First-principles data

## tetragonal GeSb₂Te₄ (GST124) in I4̄m2, no. 119
SevenNet-0 (machine-learned potential) results
unit-cell volume: 455.7 Å³
number of formula units Z: 2
volume per atom: 32.55 Å³

## monoclinic Zr₂CoNaH₁₁ in C2/m, no. 12
DFT (LDA) results
unit-cell volume (30 atoms): 252.0 Å³

## orthorhombic La₂NCl₃ in Ibam, no. 72
DFT-r2SCAN results
volume of the conventional unit cell (Z = 4): 592.8 Å³

## rhombohedral MgCN₂ (magnesium cyanamide) in R3̄m, no. 166
AM05 results
conventional cell volume (hexagonal axes, Z = 3): 133.6 Å³
volume per atom: 11.13 Å³

## cubic AlZnCo in F4̄3m, no. 216
MACE-MPA-0 (machine-learned potential) results
unit cell volume (12 atoms): 180.4 Å³

## tetragonal BiY₂O₂ in I4/mmm, no. 139
DFT-r2SCAN results
unit cell volume: 201.9 Å³
number of atoms in the cell: 10
volume per atom: 20.19 Å³

## Mg4Au3Ga in P4/mmm
r2SCAN+SOC results
conventional cell volume (8 atoms): 141.2 Å³

## Zr2GeO3 in P-6m2
DFT-PBEsol results
unit cell volume (Z = 1): 79.44 Å³

## hexagonal InZr₆Sc in P6̄m2, no. 187
DFT-r2SCAN results
cell volume (8 atoms): 184.2 Å³
volume per atom: 23.03 Å³

## MgGaAlSe4 in I-4
DFT-PBEsol results
conventional cell volume: 350.2 Å³
number of atoms in the cell: 14
volume per atom: 25.02 Å³

## cubic Na₄Ge₂Se in Fd3̄m, no. 227
DFT-r2SCAN results
volume of the unit cell: 3021 Å³
number of formula units Z: 16
volume per atom: 26.97 Å³

## tetragonal GaCu₃Sr in I4mm, no. 107
MACE-MPA-0 (machine-learned potential) results
volume of the unit cell: 188.9 Å³
number of atoms in the cell: 10

## rhombohedral Hf₂As₃PS₄ in R3m, no. 160
r2SCAN+rVV10 results
unit cell volume (hexagonal axes): 707.1 Å³
number of atoms in the cell: 30

## monoclinic Ni₈PtCo₃ in C2/m, no. 12
DFT-PBEsol results
unit cell volume (Z = 2): 260.8 Å³
volume per atom: 10.87 Å³

## monoclinic CsSbBr₆ in C2/c, no. 15
r2SCAN+rVV10 results
cell volume V (Z = 4): 1072 Å³
volume per atom: 33.51 Å³

## LaZrAs in P4/nmm
PET-MAD-S 1.6 (machine-learned potential) results
cell volume V (6 atoms): 148.0 Å³

## tetragonal RhRu₂Ni₄ in I4/mmm, no. 139
DFT-r2SCAN results
unit-cell volume: 166.7 Å³
number of formula units Z: 2
volume per atom: 11.91 Å³

## rhombohedral OsLiF₆ in R3̄, no. 148
DFT-r2SCAN results
unit cell volume (hexagonal axes): 300.5 Å³
number of formula units Z: 3

## orthorhombic FeTb₂N₃ in Immm, no. 71
DFT-r2SCAN results
unit-cell volume: 153.1 Å³
number of atoms in the cell: 12

## rhombohedral Ni₃Se₈ in R3̄, no. 148
DFT-PBEsol results
unit cell volume (hexagonal axes): 585.4 Å³
number of atoms in the cell: 33
volume per atom: 17.74 Å³

## ZrPdAl in P63/mmc
SCAN+rVV10 results
unit cell volume (Z = 2): 104.4 Å³

## trigonal Mo₃NbCN₃ in P3m1, no. 156
DFT-r2SCAN results
unit cell volume: 83.10 Å³
number of atoms in the cell: 8

## InGaS3 in C2/m
SevenNet-l3i5 (machine-learned potential) results
unit cell volume: 443.6 Å³
number of formula units Z: 4

## InGa3As4 in P-4m2
DFT-PBEsol results
cell volume: 192.1 Å³
number of formula units Z: 1